DFT results

Within r2SCAN+SOC, hexagonal yttrium platinum germanide YPt$_2$Ge in P6$_3$/mmc, no. 194 (remark: doubtful: it includes the strain energy of another functional's geometry) is found to have a formation energy of -1.01 eV per atom.

Within DFT-r2SCAN, monoclinic sodium strontium actinium telluride NaSr$_2$AcTe$_4$ in P2/m, no. 10 is found to have a formation energy of -1.84 eV per atom.

Within DFT-r2SCAN, tetragonal intermetallic TaV$_2$Ga in P4/mmm, no. 123 is found to have a formation energy of -0.24 eV per atom.

Within DFT-r2SCAN, Np3Rh4P4 in Immm is found to have a formation energy of -1.14 eV per atom.

Within SCAN, orthorhombic cesium dysprosium cadmium selenide CsDyCdSe$_3$ in Cmcm, no. 63 is found to have a formation energy of -1.55 eV per atom.

CoBTe3 in C2/m was studied in r2SCAN+rVV10, where its formation energy equals -0.04 eV per atom.

Within DFT-r2SCAN, hexagonal Y$_2$CN$_2$O$_2$ in P6$_3$/mmc, no. 194 is found to have a formation energy of -2.47 eV per atom.

rhombohedral Al$_3$GaP$_2$Sb$_2$ in R3m, no. 160 was studied in DFT-r2SCAN, where its formation energy equals -0.37 eV per atom.

Within PET-OMat-S (machine-learned potential), tetragonal nickel tin arsenide Ni$_6$SnAs in P4/mmm, no. 123 is found to have a formation energy of -0.17 eV per atom.

Within r2SCAN+rVV10, rhombohedral Y$_8$Ge$_3$AsTe$_3$ in R$\bar{3}$m, no. 166 is found to have a formation energy of -1.34 eV per atom.

tetragonal intermetallic Li$_4$ScPd$_3$ in P4mm, no. 99 was studied in DFT-r2SCAN, where its formation energy equals -0.47 eV per atom.

Within DFT-HSE06, perovskite GaYO$_3$ in Pnma, no. 62 is found to have a formation energy of -2.84 eV per atom.

Within DFT-r2SCAN, YPt4ZnAl2 in R-3m is found to have a formation energy of -1.03 eV per atom.

Within DFT-r2SCAN, monoclinic intermetallic Y$_2$Zr$_3$Ir$_2$ in C2/m, no. 12 is found to have a formation energy of -0.63 eV per atom.

Nb3TeSe5 in Cm was studied in PET-OMat-S (machine-learned potential) (remark: doubtful: it includes the strain energy of another functional's geometry), where its formation energy equals -0.75 eV per atom.

Within PET-MAD-S 1.6 (machine-learned potential), orthorhombic intermetallic CaLaIrIn in Amm2, no. 38 is found to have a formation energy of -0.61 eV per atom.

Within DFT-r2SCAN, orthorhombic IrSbS in Pca2$_1$, no. 29 is found to have a formation energy of -0.58 eV per atom.

Within DFT-r2SCAN, tetragonal intermetallic Ca$_3$YPd$_4$ in P4/mmm, no. 123 is found to have a formation energy of -0.74 eV per atom.

TiRuRhIn in F-43m was studied in DFT-r2SCAN, where its formation energy equals -0.67 eV per atom.

Within r2SCAN+rVV10, rhombohedral manganese platinum selenide MnPt$_3$Se$_8$ in R$\bar{3}$m, no. 166 is found to have a formation energy of -0.47 eV per atom.

Within BLYP, orthorhombic ScGeNO$_2$ in Imma, no. 74 (remark: doubtful: it includes the strain energy of another functional's geometry) is found to have a formation energy of -1.58 eV per atom.

Within DFT-r2SCAN, triclinic Cm$_2$B$_4$O$_9$ in P$\bar{1}$, no. 2 is found to have a formation energy of -3.00 eV per atom.

Pb5Si8C in R3m was studied in DFT-PBEsol, where its formation energy equals 0.44 eV per atom.

Within r2SCAN+rVV10, 6H-rubidium magnesium trichloride in P6$_3$/mmc, no. 194 is found to have a formation energy of -2.31 eV per atom.